First-principles data

Task: estimate the DFT (r2SCAN) result for tetragonal NbFePd6 (P4/mmm, no. 123).
Answer: bulk resistivity times mean free path along the axis where the product is largest 38.0 ×10⁻¹⁶ Ω m²